First-principles data

| Formula | Symmetry | Case | Theory | Refractive index at 589 nm with excitons |
|---|---|---|---|---|
| GeMg$_6$O$_8$ | Fm-3m | (001)-plane biaxial strain: -4.5%, cell clamped out of plane | HSE06+BSE | 1.796 |
| HNaS | R3m | - | HSE06+BSE | 2.074 |